Cs₂AgAuBr₂Cl₄ (space group I4/mmm) / r2SCAN+rVV10 shifted to the HSE06 gap / long-wavelength refractive index 2.74 / optical permittivity ε_opt 7.50 / long-wavelength Δn 0.934 / birefringence value (Δn) at λ = 589 nm 1.205 / direct absorption edge (α = 1 μm⁻¹) 1.10 eV
Ca2NI (space group P63/mmc) / r2SCAN+rVV10 / total magnetic moment per atom 0.00 μB/atom
Li₂SrSiO₄ (space group I-42m) / G0W0+BSE / lowest direct exciton binding energy 0.865 eV / energy of the first bright exciton 7.952 eV / n at 589 nm including e–h interaction 1.721
Ca2RhPt3Al4 (space group P-4m2) / r2SCAN / ε2 at 0.5 eV excluding the intraband (Drude) term 73 / ε2 at 0.75 eV excluding the intraband (Drude) term 66 / ε2 at 1 eV excluding the intraband (Drude) term 42 / ε2 at 1.25 eV excluding the intraband (Drude) term 31 / ε2 at 1.5 eV excluding the intraband (Drude) term 28 / ε2 at 2 eV excluding the intraband (Drude) term 14
BaSiAs2 (space group C2/c) / r2SCAN + spin-orbit coupling / SOC-induced valence-band spin splitting 0.00 meV / valence-band spin-splitting coefficient α 0.00 eV Å / conduction band spin-splitting energy 0.00 meV / CB spin-splitting coefficient α 0.00 eV Å
HfMnIr (space group Imma) / PET-OMat-S (machine-learned potential) / bulk modulus 184 GPa
MgTi₄O₈ (space group P1) / r2SCAN+U / electron effective mass m* 5.70 m₀
ordered Hg₀.₂₅Zn₀.₇₅Se (space group Pmn2₁) / HSE06 / calculated min. direct gap 1.70 eV / calculated electronic band gap Eg with SOC included 1.58 eV
CrTaF₆ (space group Fm-3m) / r2SCAN+U (remark: has imaginary modes) / phonon ω_min (imaginary modes negative) -98 cm-1
EuPtSi (space group P2₁3) / r2SCAN / cell volume per atom 22.0 Å^3/atom
CuZr (space group Cm) / WC / density of states within about 0.2 eV of the Fermi energy 0.990 states/eV per atom
PbScAuSe₃ (space group P2₁/m) / HSE06 / calculated band gap Eg 0.88 eV